Task: estimate the DFT (r2SCAN) result for NiPt2Al3 (space group P-3m1).
Answer: cell volume per atom 14 Å^3/atom